Computed values

Formula; Symmetry; Method; Result
Sc₂ZrAg; No. 123; r2SCAN; "mean Bader basin volume (Sc) 13.9 Å³; mean Bader basin volume (Zr) 31.9 Å³; mean Bader basin volume (Ag) 27.8 Å³"
Y₅RuPd₂; No. 55; r2SCAN; "mean Bader basin volume (Y) 18.1 Å³; mean Bader basin volume (Ru) 36.9 Å³; mean Bader basin volume (Pd) 35.3 Å³"
Ca₅Sn₂Sb; No. 140; r2SCAN; "mean Bader basin volume (Ca) 17.1 Å³; mean Bader basin volume (Sn) 48.0 Å³; mean Bader basin volume (Sb) 60.3 Å³"
Bi₂CoRuO₈; No. 65; r²SCAN+U; "mean Bader basin volume (Bi) 13.5 Å³; mean Bader basin volume (Co) 9.4 Å³; mean Bader basin volume (Ru) 10.6 Å³; mean Bader basin volume (O) 12.6 Å³"
Mg2Ni2Ge; Immm; r2SCAN; "mean Bader basin volume (Mg) 6.2 Å³; mean Bader basin volume (Ni) 20.7 Å³; mean Bader basin volume (Ge) 21.9 Å³"
Ti₆CoN; No. 2; r2SCAN; "mean Bader basin volume (Ti) 13.7 Å³; mean Bader basin volume (Co) 23.0 Å³; mean Bader basin volume (N) 11.1 Å³"
PrRu₂Si₂; No. 139; r2SCAN; "mean Bader basin volume (Pr) 19.2 Å³; mean Bader basin volume (Ru) 19.4 Å³; mean Bader basin volume (Si) 14.8 Å³"
TaRuP; Pnma; r2SCAN; "mean Bader basin volume (Ta) 13.1 Å³; mean Bader basin volume (Ru) 14.7 Å³; mean Bader basin volume (P) 14.1 Å³"
NbPdCu₂; No. 59; r2SCAN; "mean Bader basin volume (Nb) 13.4 Å³; mean Bader basin volume (Pd) 17.0 Å³; mean Bader basin volume (Cu) 12.7 Å³"
moskvinite KNa₂YSi₆O₁₅; -; r2SCAN; "mean Bader basin volume (K) 20.9 Å³; mean Bader basin volume (Na) 8.5 Å³; mean Bader basin volume (Y) 12.5 Å³; mean Bader basin volume (Si) 2.8 Å³; mean Bader basin volume (O) 18.1 Å³"
InGa₂; No. 65; r2SCAN; "mean Bader basin volume (In) 22.9 Å³; mean Bader basin volume (Ga) 19.8 Å³"
YSc₄Pd₅; No. 123; r2SCAN; "mean Bader basin volume (Y) 15.7 Å³; mean Bader basin volume (Sc) 10.9 Å³; mean Bader basin volume (Pd) 25.2 Å³"
CrNb2Se6; P-1; r²SCAN+rVV10; "mean Bader basin volume (Cr) 10.3 Å³; mean Bader basin volume (Nb) 13.3 Å³; mean Bader basin volume (Se) 27.9 Å³"
Tl₂MgGeCl₆; No. 148; r²SCAN+rVV10; "mean Bader basin volume (Tl) 31.1 Å³; mean Bader basin volume (Mg) 5.4 Å³; mean Bader basin volume (Ge) 15.4 Å³; mean Bader basin volume (Cl) 29.1 Å³"
MnCoAl₁₂; No. 38; r2SCAN; "mean Bader basin volume (Mn) 29.1 Å³; mean Bader basin volume (Co) 30.1 Å³; mean Bader basin volume (Al) 12.4 Å³"
K₃MgBr₅; No. 140; r²SCAN+rVV10; "mean Bader basin volume (K) 22.0 Å³; mean Bader basin volume (Mg) 6.2 Å³; mean Bader basin volume (Br) 42.7 Å³"